formula & space group & system & theory & formation energy of a 5 nm nanoparticle from MLIP-relaxed slabs (no DFT relaxation) [eV/atom] \\
\hline
NaCa$_2$NTe & P4/mmm & face: (0 0 1) & PBEsol, with faces that a learned potential relaxed and DFT didn't & -0.875 \\
Sc$_2$Zr$_4$GeSe$_{12}$ & C2/m & - & r2SCAN, with faces that a learned potential relaxed and DFT didn't & -1.404 \\